First-principles data

[rev-vdW-DF2] β-SiBr4: unit cell volume = 654.2 Å³, number of formula units Z = 4
[r2SCAN meta-GGA] YScO3 (Ibca, #73): cell volume (Z = 16) = 1071 Å³, volume per atom = 13.39 Å³
[PET-OMAD-S (machine-learned potential)] WMo4 (Fmmm, #69): volume of the unit cell = 308.2 Å³, number of formula units Z = 4, volume per atom = 15.41 Å³
[r2SCAN meta-GGA] CuMn7O12 (P1, #1): unit cell volume (Z = 1) = 198.0 Å³, volume per atom = 9.900 Å³
[vdW-DF3-opt2] Pd2AgSn (P4/mmm): volume of the unit cell (4 atoms) = 67.96 Å³
[PET-OMat-S (machine-learned potential)] Rb2K2MgP2 (R-3m, #166): unit cell volume (hexagonal axes, Z = 3) = 831.7 Å³
[vdW-DF3-opt1] NaBiTi2O6 (P4mm): volume of the conventional unit cell = 121.9 Å³, number of atoms in the cell = 10
[r2SCAN meta-GGA] K2Ag2Au (Immm): cell volume (10 atoms) = 281.1 Å³, volume per atom = 28.11 Å³
[rigid-ion Morse (force field)] MnZrO3 (R3c, #161) (remark: not the ground state): unit cell volume (hexagonal axes, Z = 6) = 370.7 Å³
[r2SCAN meta-GGA] MnFe14Ga (Cmmm, #65): cell volume V = 383.7 Å³, number of formula units Z = 2
[DFT (PBEsol)] Mg3ZnO4 (R-3m, #166): cell volume (hexagonal axes) = 226.6 Å³, number of formula units Z = 3, volume per atom = 9.443 Å³
[r2SCAN meta-GGA] Hf3S (I-4, #82): cell volume (32 atoms) = 599.5 Å³, volume per atom = 18.73 Å³
[r2SCAN+D3(BJ)-ATM] MgY3Si2 (P4/mmm, #123): unit cell volume = 139.5 Å³, number of atoms in the cell = 6
[PET-MAD-S 1.6 (machine-learned potential)] CdTaVO6 (P-1, #2): conventional cell volume = 225.7 Å³, number of atoms in the cell = 18
[HSE03] hexagonal ZrO (P-62m, #189): unit cell volume (6 atoms) = 76.26 Å³
[r2SCAN meta-GGA] Y2TiPt3Si4 (P-4m2, #115): cell volume V (10 atoms) = 174.5 Å³
[r2SCAN+U] CuMg31O32 (P4/mmm, #123): volume of the unit cell (64 atoms) = 595.2 Å³, volume per atom = 9.300 Å³
[DFT (PBEsol)] Au2ZnSiTe4 (I-42m, #121): volume of the unit cell = 460.7 Å³, number of atoms in the cell = 16
[r2SCAN+rVV10] Mn2Cu5GaAs2 (I4/mmm, #139): conventional cell volume (20 atoms) = 270.8 Å³, volume per atom = 13.54 Å³
[HISS] Hf3TaCN3 (P4/mmm, #123): unit cell volume = 90.88 Å³, number of formula units Z = 1, volume per atom = 11.36 Å³
[r2SCAN meta-GGA] NaMoN2 (R3m, #160): cell volume (hexagonal axes) = 132.6 Å³, number of formula units Z = 3
[r2SCAN meta-GGA] CaAuZn2Ge (I4mm, #107): cell volume V (Z = 2) = 192.7 Å³
[GAM] HfW3B4 (Pmm2, #25): unit cell volume (8 atoms) = 84.43 Å³
[r2SCAN meta-GGA] BaSrYNbO6 (F-43m): volume of the conventional unit cell = 593.6 Å³, number of atoms in the cell = 40, volume per atom = 14.84 Å³
[r2SCAN+U] Ba16LaCu7NbTe7O48 (Cmmm, #65): cell volume (160 atoms) = 2242 Å³
[r2SCAN meta-GGA] TaIr (Pnma) (remark: doubtful): volume of the conventional unit cell (Z = 4) = 130.0 Å³
[DFT (PBE)] sphalerite ZnSe: cell volume V (8 atoms) = 189.1 Å³, volume per atom = 23.64 Å³
[DFT (PBEsol)] Cr2Pd3Pt3 (Fmmm, #69) (remark: not the ground state): cell volume = 457.2 Å³, number of atoms in the cell = 32, volume per atom = 14.29 Å³
[MACE-MPA-0 (machine-learned potential)] Cu6Te2SSe3 (P3m1): cell volume V (12 atoms) = 255.4 Å³
[MACE-MPA-0+D3(BJ) (machine-learned potential)] cubic perovskite CsPbI3: volume of the conventional unit cell = 251.9 Å³, number of atoms in the cell = 5
[GFN1-xTB (tight binding)] 4H-Ag (P63/mmc): unit-cell volume = 75.72 Å³, number of atoms in the cell = 4
[MACE-MPA-0 (machine-learned potential)] Cd2AlIn3O8 (R-3m, #166): volume of the unit cell (hexagonal axes) = 566.5 Å³, number of formula units Z = 3